Computed values

compound, symmetry, theory, remark, result
Ga2InBAs4, Pm, r2SCAN, -, cell volume V 173.3 Å³; number of formula units Z 1; volume per atom 21.66 Å³
niobium monophosphide, No. 109, r2SCAN, -, unit-cell volume (8 atoms) 127.7 Å³; volume per atom 15.96 Å³
Ni3Cu3Fe, No. 107, HSE06, doubtful: it relaxed to a cell whose proportions differ from the given one's by over 8%, volume of the conventional unit cell 168.1 Å³; number of atoms in the cell 14
KBaSb, P63/mmc, r2SCAN, -, unit cell volume 236.5 Å³; number of formula units Z 2
NiZr2Si, No. 51, PET-MAD-S 1.6 (machine-learned potential), -, unit cell volume (8 atoms) 138.0 Å³
hcp copper, -, EAM (force field), -, cell volume (2 atoms) 23.56 Å³; volume per atom 11.78 Å³
Fe2LiSiP, No. 107, r2SCAN, -, volume of the unit cell 129.7 Å³; number of atoms in the cell 10
hafnium dioxide, No. 12, PET-OMat-S (machine-learned potential), -, unit cell volume 351.7 Å³; number of atoms in the cell 24
Hf2SbTe2, No. 11, r²SCAN+rVV10, -, unit-cell volume (Z = 2) 279.3 Å³
Fe3CoCa2Sr2O12, No. 6, r²SCAN+U, -, volume of the unit cell (40 atoms) 443.2 Å³
zirconium(IV) sulfide, No. 166, r²SCAN+rVV10, -, cell volume V (hexagonal axes) 210.6 Å³; number of formula units Z 3; volume per atom 23.40 Å³
Ga2NiCoCa, No. 131, MACE-MPA-0 (machine-learned potential), -, cell volume 171.3 Å³; number of atoms in the cell 10